compound & symmetry & case & functional & remark & result \\
\hline
barium copper niobate & C2/m & - & r2SCAN & elastically unstable & crystal density 6.50 g/cm3 \\
CdAl4As4S & R3m & - & r2SCAN & signs depend on the cell's orientation & electronic contribution to the electro-optic coefficient r33 2.11 pm/V; electronic contribution to the electro-optic coefficient r22 -1.38 pm/V; electronic contribution to the electro-optic coefficient r51 -1.04 pm/V; electronic contribution to the electro-optic coefficient r13 -1.05 pm/V \\
MgSi2B12 & Pnma & Si vacancy, Wyckoff position 4c at (0.08, 0.25, 0.87) & DD-RSH-CAM & - & (+2/0) charge transition level above the VBM 0.62 eV; (+2/0) charge transition level below the CBM 2.12 eV; (0/-1) charge transition level above the VBM 1.22 eV; (0/-1) charge transition level below the CBM 1.53 eV; (-1/-2) charge transition level above the VBM 1.83 eV; (-1/-2) charge transition level below the CBM 0.91 eV \\
Cu2Mg7O9(1 -2 1) surface & P-1 & 2 O termination above Cu2Mg7O5 & r2SCAN & - & local magnetic moment of the topmost Cu atoms 0.61 Bohr magnetons \\
InAl3P2As2 & P-4m2 & neutral As-on-P antisite, 32-atom cell, from the pure elements & LDA & doubtful: it includes the strain energy of another functional's geometry & defect formation energy 0.17 eV \\
MgSnAsP & I2_12_12_1 & for T = 600 K & r²SCAN+rVV10 & - & 50% quantile of the κL-weighted phonon frequency distribution for a 100 nm grain size 50 cm^-1; 90% quantile of the κL-weighted phonon frequency distribution for a 100 nm grain size 137 cm^-1 \\
Bi2Ti3(PO4)6 & R3 & - & r2SCAN & - & hull distance 66 meV per atom; cohesion energy 5.54 eV atom⁻¹; crystal density 4.08 g/cm3; heat of formation with spin-orbit effects included -2.447 eV atom⁻¹ \\
MgCrF5 & C2/c & - & r²SCAN+U & - & hull distance 50 meV per atom; crystal density 3.41 g/cm3 \\
Ni2Si & Pnma & - & r2SCAN & - & ⟨V_Bader⟩(Ni) 10.8 Å^3; ⟨V_Bader⟩(Si) 10.3 Å^3 \\
IGZO & P2/m & Hf replacing In complexed with the F interstitial, ordered mixed crystal & HSE06 & Hf_In–F_i can rearrange into a lower defect; shallow levels aren't counted & q_min (most negative stable charge) 0 e \\
xenotime-type scandium phosphate & - & - & r2SCAN & - & bulk modulus K 171 GPa \\
BaPtBiSb & Cmcm & - & r²SCAN+rVV10 & - & volume-normalized absorption cross section of a small nanosphere in water (400–700 nm) 18 μm²/μm³; volume-normalized absorption cross section of a small nanosphere in water (700–1350 nm) 7.5 μm²/μm³ \\